DFT results

DFT-r2SCAN gives tetragonal SrRh$_4$Si$_4$ (space group P4$_2$/nmc) a states at the Fermi level of 0.43 per eV per atom.
DFT-r2SCAN gives tetragonal Y$_2$CrPt$_3$Ge$_4$ (space group P$\bar{4}$m2) a states at the Fermi level of 0.32 per eV per atom.
DFT-r2SCAN gives orthorhombic Y$_2$Pd$_3$Pt$_3$ (space group Pmmm) a states at the Fermi level of 0.56 per eV per atom.
DFT-r2SCAN gives Mg2CoZn (space group Imm2) a states at the Fermi level of 0.30 per eV per atom.
DFT-r2SCAN gives monoclinic Sr$_3$Pd$_2$Zn$_4$ (space group C2/m) a states at the Fermi level of 0.49 per eV per atom.
r2SCAN+rVV10 predicts that monoclinic Mn$_2$NbSe$_6$ (space group C2/m) has a states at the Fermi level of 0.34 per eV per atom.
DFT-r2SCAN gives Mg3Zn2 (space group P42/mnm) a states at the Fermi level of 0.34 per eV per atom.
DFT-r2SCAN predicts that monoclinic Sc$_7$HfZr$_4$ (space group P2/m) has a states at the Fermi level of 1.09 per eV per atom.
DFT-r2SCAN gives SrLaSn (space group P63/mmc) a states at the Fermi level of 0.77 per eV per atom.
DFT-r2SCAN predicts that orthorhombic CuSc$_7$S$_5$ (space group Cmcm) has a states at the Fermi level of 0.56 per eV per atom.
r2SCAN+U+rVV10 gives trigonal V$_3$Br$_7$Cl (space group P3m1) a states at the Fermi level of 0.58 per eV per atom.
DFT-r2SCAN gives Rh4Sn5 (space group Fmmm) a states at the Fermi level of 0.33 per eV per atom.
DFT-r2SCAN gives ScZrTi (space group P-3m1) a states at the Fermi level of 0.82 per eV per atom.
DFT-r2SCAN gives Ca2Pt2In3 (space group C2/m) a states at the Fermi level of 0.34 per eV per atom.
DFT-r2SCAN predicts that monoclinic Fe$_3$NiAs$_4$ (space group Pm) has a states at the Fermi level of 0.23 per eV per atom.
DFT-r2SCAN predicts that monoclinic CaMgCuAl (space group C2/m) has a states at the Fermi level of 0.59 per eV per atom.